Simulation summary

MnV₂SbO₈ (Cmmm) by r²SCAN with spin–orbit coupling => magnetic anisotropy energy density 0.11 MJ/m³, E_MAE 0.027 meV per magnetic atom, spin magnetisation 0.56 T
Y₂Co₃Ru (R-3m) by r²SCAN with spin–orbit coupling => magnetic anisotropy energy density -1.14 MJ/m³, E_MAE -0.17 meV per magnetic atom, spin magnetisation 0.53 T